Computed values

Task: estimate the SevenNet-l3i5 (machine-learned potential) result for PbCaSn2O6 [P4/mmm].
Answer: conventional cell volume (10 atoms) 137.4 Å³

Task: estimate the PET-MAD-S 1.6 (machine-learned potential) result for K2CdF6 [Fm-3m].
Answer: conventional cell volume (Z = 4) 568.9 Å³ and volume per atom 15.80 Å³

Task: estimate the optPBE-vdW result for Zn2SbV3O8 [R-3m] (remark: not the ground state).
Answer: conventional cell volume (hexagonal axes) 493.9 Å³ and number of formula units Z 3

Task: estimate the revTPSS result for Co12Rh3Pt [Imm2].
Answer: conventional cell volume 367.0 Å³, number of formula units Z 2 and volume per atom 11.47 Å³

Q: What does r²SCAN give for alpha-germanium(II) telluride [No. 160]?
A: The conventional cell volume (hexagonal axes) is 165.8 Å³ and the number of atoms in the cell is 6.

Task: estimate the PBE+D3 result for rhombohedral Ca5 Li4 Sr1 [No. 166].
Answer: conventional cell volume (hexagonal axes, 30 atoms) 989.7 Å³

Task: estimate the SevenNet-0 (machine-learned potential) result for monoclinic Hg1 S4 Zn3 [No. 8].
Answer: conventional cell volume (16 atoms) 349.4 Å³

Q: What does PET-OMat-S (machine-learned potential) give for orthorhombic Co3 Nb4 Ni1 [No. 38]?
A: The conventional cell volume (Z = 2) is 230.2 Å³ and the volume per atom is 14.39 Å³.

Q: What does PBEsol give for tetragonal Fe2 Ga1 Ti1 [No. 123]?
A: The conventional cell volume (4 atoms) is 47.86 Å³ and the volume per atom is 11.97 Å³.

Task: estimate the vdW-DF-C09 result for monoclinic As1 Ga1 In1 Sb1 [No. 8].
Answer: conventional cell volume (16 atoms) 464.0 Å³

Task: estimate the PET-OMat-S (machine-learned potential) result for tetragonal Ge2 Pt2 Sm1 [No. 129].
Answer: conventional cell volume (Z = 2) 191.2 Å³ and volume per atom 19.12 Å³

Q: What does optPBE-vdW give for trigonal N2 Nb1 Ta3 [No. 156]?
A: The conventional cell volume is 82.26 Å³, the number of atoms in the cell is 6 and the volume per atom is 13.71 Å³.

Task: estimate the r²SCAN result for monoclinic B1 H7 N1 Na1 [No. 9].
Answer: conventional cell volume 405.2 Å³ and number of formula units Z 4

Q: What does MACE-MPA-0 (machine-learned potential) give for VMo2O8 [P-3m1] (remark: doubtful: it relaxed to a cell whose proportions differ from the given one's by over 8%)?
A: The conventional cell volume (Z = 1) is 197.6 Å³ and the volume per atom is 17.96 Å³.

Q: What does r²SCAN give for tetragonal Cu1 Hf4 Ni1 [No. 97]?
A: The conventional cell volume (Z = 2) is 216.1 Å³.

Task: estimate the PET-MAD-S 1.6 (machine-learned potential) result for V2Nb2C3 [C2/m].
Answer: conventional cell volume (14 atoms) 157.8 Å³